Computed values

Within DFT (r2SCAN), Cm₆WO₁₂ (space group R3̄) is found to have a formation energy of -3.34 eV atom⁻¹.

RbTl₂TaS₄ (space group Ama2) was studied in DFT (r2SCAN), where its formation energy equals -1.04 eV atom⁻¹.

BaCaP2O6 (space group P312) was studied in r2SCAN+rVV10, where its formation energy equals -2.89 eV atom⁻¹.

Rb₈Ge₃S₈ (space group Cm) was studied in r2SCAN+rVV10, where its formation energy equals -1.09 eV atom⁻¹.

Within DFT (r2SCAN), Eu₂O₂Te (space group I4/mmm) is found to have a formation energy of -2.69 eV atom⁻¹.

GaAl₁₁O₁₇ (space group P6₃/mmc) was studied in r2SCAN+rVV10, where its formation energy equals -3.18 eV atom⁻¹.

InS (space group P6₃mc) was studied in PET-OMat-S (machine-learned potential), where its formation energy equals -0.31 eV atom⁻¹. In the lab, InS (Pnnm) shows a formation enthalpy of -133.9 kJ/mol (298 K).

LaIrAsO (space group P4/nmm) was studied in DFT (r2SCAN), where its formation energy equals -2.05 eV atom⁻¹.

Na2SrTa2O7 (space group I4/mmm) was studied in PBE0, where its formation energy equals -2.81 eV atom⁻¹.

Within r2SCAN+rVV10, LuY2ScCl6 (space group Cm) is found to have a formation energy of -2.17 eV atom⁻¹.

RbBaBi (space group Pnma) was studied in hybrid DFT (HSE06), where its formation energy equals -0.76 eV atom⁻¹.

Within rev-vdW-DF2, AlB2-type YB2 (space group P6/mmm) is found to have a formation energy of -0.64 eV atom⁻¹.